r2SCAN+rVV10 gives K2As2P in Fmmm a number of electrons in occupied 3p states per P atom of 3.8 and an occupied P 3p band centre relative to the VBM of -3.12 eV.

DFT-r2SCAN predicts that HfZr4C5 in I4/mmm has a number of electrons in occupied 5d states per Hf atom of 2.7, a number of electrons in occupied 4d states per Zr atom of 2.7, a number of electrons in occupied 2p states per C atom of 3.3 and a DOS-weighted average of E − EF over occupied C 2p states of -2.61 eV.

DFT-r2SCAN predicts that Mg5AgIn6 in Immm has a number of electrons in occupied 4d states per Ag atom of 9.8, a DOS-weighted average of E − EF over occupied Ag 4d states of -5.16 eV, a number of electrons in occupied 5s states per In atom of 1.4, a DOS-weighted average of E − EF over occupied In 5s states of -5.45 eV, a number of electrons in occupied 5p states per In atom of 2.7 and a DOS-weighted average of E − EF over occupied In 5p states of -3.12 eV.

DFT-r2SCAN predicts that Ti6NiC4 in Cmcm has a number of electrons in occupied 3d states per Ti atom of 2.8, a DOS-weighted average of E − EF over occupied Ti 3d states of -2.50 eV, a number of electrons in occupied 3d states per Ni atom of 8.8, a DOS-weighted average of E − EF over occupied Ni 3d states of -2.47 eV, a number of electrons in occupied 2p states per C atom of 3.4 and a DOS-weighted average of E − EF over occupied C 2p states of -3.16 eV.

r2SCAN+rVV10 predicts that La3SbP in Pnma has a number of electrons in occupied 5d states per La atom of 2.2, a DOS-weighted average of E − EF over occupied La 5d states of -2.05 eV, a number of electrons in occupied 4f states per La atom of 0.1, a DOS-weighted average of E − EF over occupied La 4f states of -1.89 eV, a number of electrons in occupied 5s states per Sb atom of 1.5 and a DOS-weighted average of E − EF over occupied Sb 5s states of -9.29 eV.

r2SCAN+rVV10 gives CdI2-type magnesium iodide in P-3m1 a number of electrons in occupied 5p states per I atom of 5.6 and an occupied I 5p band centre relative to the VBM of -1.54 eV.

r2SCAN+U+rVV10 gives TiGeO3 in R-3 a number of electrons in occupied 2p states per O atom of 4.9 and an occupied O 2p band centre relative to the VBM of -4.44 eV.

r2SCAN+rVV10 gives RaAgTeF in P4/nmm a number of electrons in occupied 4d states per Ag atom of 9.9, an occupied Ag 4d band centre relative to the VBM of -3.95 eV, a number of electrons in occupied 5s states per Te atom of 1.8, an occupied Te 5s band centre relative to the VBM of -10.85 eV, a number of electrons in occupied 5p states per Te atom of 5.1 and an occupied Te 5p band centre relative to the VBM of -2.22 eV.

DFT-r2SCAN predicts that La2NiRu in Amm2 has a number of electrons in occupied 4d states per Ru atom of 7.5 and a DOS-weighted average of E − EF over occupied Ru 4d states of -1.65 eV.

DFT-r2SCAN predicts that Rh2AuSn4 in R-3m has a number of electrons in occupied 5p states per Sn atom of 2.5 and a DOS-weighted average of E − EF over occupied Sn 5p states of -3.49 eV.

DFT-r2SCAN gives La3Pt8Bi in R3m a number of electrons in occupied 6s states per Bi atom of 1.7, a DOS-weighted average of E − EF over occupied Bi 6s states of -11.24 eV, a number of electrons in occupied 6p states per Bi atom of 3.1 and a DOS-weighted average of E − EF over occupied Bi 6p states of -3.53 eV.

r2SCAN+rVV10 predicts that Tl2ErBiS4 in P2/m has a number of electrons in occupied 6s states per Tl atom of 1.9, an occupied Tl 6s band centre relative to the VBM of -4.55 eV, a number of electrons in occupied 6p states per Tl atom of 0.9, a number of electrons in occupied 5d states per Er atom of 1.8, a number of electrons in occupied 6s states per Bi atom of 2.0 and an occupied Bi 6s band centre relative to the VBM of -10.14 eV.

DFT-r2SCAN gives Cs2KIn3F12 in R-3m a number of electrons in occupied 5p states per In atom of 0.5, an occupied In 5p band centre relative to the VBM of -2.43 eV, a number of electrons in occupied 2p states per F atom of 5.7 and an occupied F 2p band centre relative to the VBM of -1.15 eV.

DFT-r2SCAN gives Y4CoGa in C2/c a number of electrons in occupied 4p states per Ga atom of 2.6 and a DOS-weighted average of E − EF over occupied Ga 4p states of -1.51 eV.